Computed values

* ScInGaN₃ (No. 156): BLYP E_form -0.6 eV atom⁻¹
* RuIrAgMo (No. 156): PBEsol E_form 0.2 eV atom⁻¹
* K₂Na₄S₃ (No. 139): r2SCAN E_form -1.3 eV atom⁻¹
* Li₂MgSi (No. 216): r2SCAN E_form -0.3 eV atom⁻¹
* MnHf2Cl6 (P-3m1): r²SCAN+U E_form -1.7 eV atom⁻¹
* EuPt2Al2 (P4/nmm): r2SCAN E_form -1.1 eV atom⁻¹
* HgPt₂I₆ (No. 12): r²SCAN+rVV10 E_form -0.2 eV atom⁻¹
* NaCaCrF₆ (No. 163): PBEsol E_form -3.1 eV atom⁻¹
* SrCo2BeSi (I4mm): r2SCAN E_form -0.1 eV atom⁻¹
* Na₃TiF₈ (No. 63): r2SCAN E_form -3.1 eV atom⁻¹
* YMn3O5 (P21/m): r2SCAN E_form -2.5 eV atom⁻¹
* InBP₂O₈ (No. 82): r2SCAN E_form -2.3 eV atom⁻¹